Calculated properties

CsRb2NaW2O8 (space group P-3m1) by r²SCAN => unit cell volume (14 atoms) 268.1 Å³
Cd3HgSe4 (space group #31) by Stillinger-Weber (force field) => unit cell volume 444.8 Å³, number of formula units Z 2
Be2FeN2 (space group #164) by r²SCAN => unit cell volume 37.80 Å³, number of atoms in the cell 5
h-BN (space group P63/mmc) by r2SCAN+rVV10 => unit cell volume (4 atoms) 35.64 Å³
In5Sn (space group Cmmm) by SOGGA => unit cell volume (Z = 2) 302.6 Å³
W5Ge3 (space group #193) by PBE => unit cell volume 249.2 Å³, number of atoms in the cell 16
SrMg9Au2 (space group #141) by r²SCAN => unit cell volume 1092 Å³, number of formula units Z 4
Ti2TaMn (space group I4/mmm) by PBEsol => unit cell volume 240.1 Å³, number of atoms in the cell 16
CsCl-type LaZn (space group Pm-3m) by r²SCAN => unit cell volume 52.88 Å³, number of atoms in the cell 2
ZrTi3S2O6 (space group #12) by PBE => unit cell volume 315.1 Å³, number of atoms in the cell 24
Fe3Cu4In (space group #47) by MACE-MPA-0 (machine-learned potential) => unit cell volume (8 atoms) 105.5 Å³
LiCaAgAl (space group #216) by SevenNet-l3i5 (machine-learned potential) => unit cell volume 321.1 Å³, number of atoms in the cell 16
CaSn2Cd3O6 (space group #99) by r2SCAN+D3(BJ) => unit cell volume (12 atoms) 219.3 Å³
Co6Zn2CN (space group #123) by r²SCAN => unit cell volume 103.0 Å³, number of atoms in the cell 10
NbOs2Al (space group Fm-3m) by r2SCAN+rVV10 => unit cell volume 238.3 Å³, number of atoms in the cell 16
Sc3NbN4 (space group P63/mmc) by r²SCAN => unit cell volume (16 atoms) 180.0 Å³, volume per atom 11.25 Å³
TaNbC2 (space group P-6m2) by PET-OMat-S (machine-learned potential) => unit cell volume 53.23 Å³, number of formula units Z 1
SnSeTe (space group #164) by r2SCAN+D3(BJ) => unit cell volume 331.9 Å³, number of formula units Z 4
Pd4Sn (space group #65) by PBEsol => unit cell volume (10 atoms) 170.2 Å³
CdZn3S2Se2 (space group P3m1) by Stillinger-Weber (force field) => unit cell volume 179.7 Å³, number of atoms in the cell 8, volume per atom 22.47 Å³
hcp Au by PBEsol => unit cell volume (2 atoms) 34.01 Å³
Sc3CoC4 (space group #71) by MACE-MPA-0 (machine-learned potential) => unit cell volume (16 atoms) 177.3 Å³
MgAlVO4 (space group #74) by r²SCAN => unit cell volume 281.4 Å³, number of formula units Z 4
Ba2PdPtGe6 (space group Amm2) by r²SCAN => unit cell volume (20 atoms) 435.1 Å³